Simulation summary

Crystal	Space group	Functional	Remark	Magnetic moment per formula unit [μB]
CrSrO₂	P4/mmm	optB88-vdW	not the ground state	3.02
Cu₄PdNi₂Co₃	P4/mmm	DFT-r2SCAN	the magnetic order is undecided	0.00
Cu5SeS4	R-3m	r2SCAN+rVV10	-	0.00
V₂Nb₂SrO₁₁	R3̄m	DFT-r2SCAN	-	0.00
Pt₃IrSrBa₃	P6₃/mmc	r2SCAN+rVV10	-	0.00
Li2HgIn	Fm-3m	DFT-r2SCAN	-	0.00
Cd₅Ag₅Mg₂	C2/m	DFT-r2SCAN	-	0.00
CoAlB	P4/nmm	DFT-r2SCAN	-	0.00
Mn3ZnS2Te2	R3m	DFT-HSE06	not the ground state	15.00
GaIrAg₂	P2₁/m	DFT-r2SCAN	-	0.00
In₃Rh	P4₂/mnm	DFT-r2SCAN	-	0.00
antiperovskite Co₃MgC	-	DFT-r2SCAN	-	0.00
Mg2Rh3Bi	Immm	DFT-r2SCAN	-	0.00
MoRe3Os4	P-6m2	DFT-r2SCAN	-	0.00
GeNb₂Te₄	P2₁/c	r2SCAN+rVV10	-	0.00
Y₅Sb₄	P6₃/mcm	r2SCAN+rVV10	-	1.67
Al₄CoLa	Pmma	DFT-r2SCAN	-	0.00
Cs2Ni5Co2O6(AsO4)2	P-1	r2SCAN+U+rVV10	the magnetic order is undecided	6.0
CuBa₂Si	R3m	DFT-r2SCAN	-	0.00
SnPd₃La₄	Pmm2	BEEF-vdW	-	0.00
MnTi₃	Immm	r2SCAN+rVV10	-	0.00
NaB₂AsO₆	P1	DFT-r2SCAN	-	0.00
Sn₃GeS₄	R3	HSEsol	-	0.00
MoAgF₆	P1̄	r2SCAN+U	the magnetic order is undecided	1.00
CoRu3AgCd3	P4mm	DFT-PBE	another spin order may be lower	2.77
PuCu2Si2	I4/mmm	DFT-HSE06	not the ground state	4.99
Cu₂CsP	P4/nmm	r2SCAN+rVV10	-	0.00
Fe₃Mn₅Nb₈	Pm3̄m	PBEsol+SOC	another spin order may be lower	2.52
V₆AlN₇	R3̄m	DFT-r2SCAN	-	0.00
ZnNi₃La₂	Fmmm	revTPSS	-	0.00
chalcopyrite-type BeSiP₂	-	optB86b-vdW	-	0.00
RuSiO4	C2/m	DFT-r2SCAN	-	0.00